Within r2SCAN, GaAlN2 [R-3m] is found to have a unit-cell volume (hexagonal axes) of 105.9 Å³ and a number of formula units Z of 3.